DFT results

We ran DFT-r2SCAN on LaPdIn (P-62m) and found that its percentage lattice strain Δa/a at 1% volume dilatation is 0.37 and its percentage lattice strain Δc/c at 1% volume dilatation is 0.26.
We ran r²SCAN+rVV10 on Sb2AsS2 (C2/m, no. 12) and found that its percentage lattice strain Δa/a at 1% volume dilatation is 0.46, its relative change in lattice constant b (%) for a volume expansion of 1% is 0.08 and its percentage lattice strain Δc/c at 1% volume dilatation is 0.41.
When RuNbO4 (I41md, no. 109) is calculated with DFT-r2SCAN, the percentage lattice strain Δa/a at 1% volume dilatation is 0.28 and the percentage lattice strain Δc/c at 1% volume dilatation is 0.43.
When NdZnPO (R-3m) is calculated with DFT-r2SCAN, the percentage lattice strain Δa/a at 1% volume dilatation is 0.31 and the percentage lattice strain Δc/c at 1% volume dilatation is 0.38.
We ran DFT-r2SCAN on CuGeON (Pmc21, no. 26) and found that its percentage lattice strain Δa/a at 1% volume dilatation is 0.22, its relative change in lattice constant b (%) for a volume expansion of 1% is 0.16 and its percentage lattice strain Δc/c at 1% volume dilatation is 0.62.
When hexagonal YInO3 (P63cm, no. 185) is calculated with DFT-r2SCAN, the percentage lattice strain Δa/a at 1% volume dilatation is 0.36 and the percentage lattice strain Δc/c at 1% volume dilatation is 0.27.
When ordered CuAlTe0.5S1.5 (C2, no. 5) is calculated with DFT-r2SCAN, the percentage lattice strain Δa/a at 1% volume dilatation is 0.30, the relative change in lattice constant b (%) for a volume expansion of 1% is 0.33 and the percentage lattice strain Δc/c at 1% volume dilatation is 0.38.
When Bi4MnS7 (C2/m, no. 12) is calculated with DFT-r2SCAN, the percentage lattice strain Δa/a at 1% volume dilatation is 0.31, the relative change in lattice constant b (%) for a volume expansion of 1% is 0.21 and the percentage lattice strain Δc/c at 1% volume dilatation is 0.48.